Calculated properties

Q: What does a learned potential, quasi-harmonic to first order, on a structure that the potential relaxed and DFT didn't give for Sr3Mg3CuCd2 (P-62m, no. 189)?
A: The α_L (directional avg., 300 K, ML potential) is 22.9 ppm/°C, the mean Grüneisen constant at 300 K using a machine-learned force field is 1.50, the thermal pressure coefficient αK_T at 300 K (MLIP) is 2.10 MPa/K, the linear thermal expansion coefficient along the a axis at 300 K from a machine-learning potential is 21.4 ppm/°C, the linear thermal expansion coefficient along the b axis at 300 K from a machine-learned potential is 21.4 ppm/°C and the linear thermal expansion coefficient α_c at 300 K calculated with a machine learning interatomic potential is 26.0 ppm/°C.